Computed values

tetragonal ZnFe2MnN in P4/mmm, no. 123, (110) biaxial strain, ε_∥ = +2%, ε_⊥ = 0 by PBEsol+SOC => magnetic moment 1.43 Bohr magnetons per atom
2D heterostructure MoxW1−xS2 (x = 0.75)/molybdenum disulfide by HSE06 with r²SCAN's spin-orbit shift => theoretical bandgap of the bottom layer 2.07 eV, theoretical bandgap of the top layer 2.06 eV
Li4Pt2AlGe in P-4m2 by r²SCAN => mean Bader basin volume V_Bader of Li 3.2 Å³, mean Bader basin volume V_Bader of Pt 33.1 Å³, mean Bader basin volume V_Bader of Al 9.7 Å³, mean Bader basin volume V_Bader of Ge 19.5 Å³
tetragonal LiRh2Ti in P4/mmm, no. 123 by HSE06 => V/N 13.3 Å^3/atom